DFT results

* Ge2Ga2Se5 [P-3m1]: rev-vdW-DF2 unit cell volume (9 atoms) 200.2 Å³
* In2Ga4As3P3 [Cm]: SevenNet-l3i5 (machine-learned potential) unit cell volume (24 atoms) 576.5 Å³
* L12 ZrAl3 [Pm-3m]: DFT-LDA unit cell volume 65.88 Å³, number of atoms in the cell 4
* HfSn4Se10 [P-3m1]: rVV10 unit cell volume (Z = 1) 403.0 Å³
* monoclinic Cd6Te3SSe2 [Cm]: PBE+D3(BJ) cell volume (24 atoms) 750.9 Å³
* trigonal MnTiI2Cl2 [P-3m1]: HSE cell volume V 192.3 Å³, number of atoms in the cell 6
* YMgAu6 [C2/m]: r²SCAN unit-cell volume 298.1 Å³, number of formula units Z 2
* cubic TiF2 [Fm-3m]: PET-OMat-S (machine-learned potential) unit cell volume 140.0 Å³, number of atoms in the cell 12
* HfF [Pm-3m]: r²SCAN cell volume 93.78 Å³, number of formula units Z 3
* orthorhombic InGa3P2Sb2 [Fmm2]: SevenNet-l3i5 (machine-learned potential) volume of the unit cell (32 atoms) 845.5 Å³
* monoclinic Fe2AsS3 [Pm]: r²SCAN volume of the conventional unit cell (6 atoms) 85.32 Å³
* orthorhombic BaAg2MoS4 [I222]: MACE-MPA-0 (machine-learned potential) (remark: not the ground state; doubtful: it relaxed to a cell whose proportions differ from the given one's by over 8%) unit-cell volume 396.2 Å³, number of formula units Z 2